crystal & symmetry & functional & result \\
\hline
CdPbO$_{3}$ (cadmium lead oxide) & Pm-3m & GGA-PBEsol & volume of the conventional unit cell 72.93 Å³; number of formula units Z 1 \\
SiGe & Pnma & Tersoff (force field) & cell volume V 170.2 Å³; number of atoms in the cell 8 \\
RbRuBr$_{6}$ (rubidium ruthenium bromide) & R-3m & r2SCAN+rVV10 & conventional cell volume (hexagonal axes, Z = 3) 739.2 Å³ \\
Pd5Zn3 & Cmmm & r²SCAN & cell volume 228.2 Å³; number of atoms in the cell 16; volume per atom 14.26 Å³ \\